Calculated properties

Task: estimate the PBEsol, harmonic result for PmPd₆Bi (Fm-3m).
Answer: ω_upper/ω_lower for the first phonon band gap (PBEsol, 1 if none) 1, E_ZPE from PBEsol phonons 20.9 meV/atom, PBEsol vibrational entropy S_vib at 298 K 337.6 J/(mol K) and harmonic Cv(298 K) from PBEsol 194.4 J/(mol K)

Q: What does DFT (PBE) give for fcc NbH₂?
A: The mean linear thermal expansivity at room temperature is 4.920 10⁻⁶/K, the overall Grueneisen parameter (T = 300 K) is 1.288, the molar heat capacity at constant pressure and 300 K is 29.814 J/(mol K) and the S at 298.15 K is 34.74 J/(mol K).

Task: estimate the self-consistent phonons (a learned potential corrected by PBEsol, on DFT's structure as the potential relaxed it when warm) result for LiLaTe2 (R-3m) (temperature: 300).
Answer: vibrational entropy at room temperature (SCPH, PBEsol-corrected ML potential) 172.8 J/(mol K) and T_min for dynamical stability (SCPH, PBEsol-corrected MLIP) 0.0 K

Q: What does r2SCAN, harmonic give for ScTiMo₂C₄ (P-3m1) (at: M)?
A: The upper-to-lower edge frequency ratio of the lowest phonon band gap (r2SCAN, 1 if no gap) is 1.2, the vibrational zero-point energy at the r²SCAN level is 76.9 meV/atom, the vibrational entropy S_vib at 298 K (r2SCAN) is 120.8 J/(mol K) and the r2SCAN minimum phonon frequency at M (imaginary modes shown as negative) is 171 cm^-1.

Task: estimate the PBEsol, quasi-harmonic to first order, at constant pressure, with the electrons' part, if any result for spinel CuTi2S4 (Fd-3m).
Answer: molar heat capacity Cp at room temperature using the PBEsol functional 160.3 J/(mol K)

Task: estimate the PBEsol, harmonic result for NaCaCl₃ (Imm2).
Answer: ω_upper/ω_lower for the first phonon band gap (PBEsol, 1 if none) 1, E_ZPE from PBEsol phonons 27.8 meV/atom and PBEsol vibrational entropy S_vib at 298 K 182.5 J/(mol K)

Measurements on AlAs (F-43m) find a linear thermal expansion coefficient of 5.2 10⁻⁶/K (300 K), a Grüneisen parameter of 0.66 (high-temperature value, thermal expansion), a heat capacity of 46 J/(mol K) (single crystal) and a standard entropy of 60.2 J/(mol K) (cubic, 298 K).
Task: estimate the DFT (PBEsol) result for zinc-blende AlAs (F-43m).
Answer: mean linear thermal expansivity at room temperature 3.906 10⁻⁶/K, overall Grueneisen parameter (T = 300 K) 0.531, molar heat capacity at constant pressure and 300 K 44.22 J/(mol K) and S at 298.15 K 55.30 J/(mol K)

Task: estimate the r2SCAN, quasi-harmonic to first order, at constant pressure, with the electrons' part, if any result for La₃Te₄Br (Pnma).
Answer: CP (r²SCAN, T = 300 K) 196.0 J/(mol K)